Calculated properties

With MACE-MPA-0 (machine-learned potential), we obtain for Pd3CoSe2Te2 (P3m1) a cell volume V of 156.8 Å³ and a number of formula units Z of 1.

With r2SCAN+U, we obtain for Cs3MnO4 (P21/m) a cell volume V (16 atoms) of 365.8 Å³.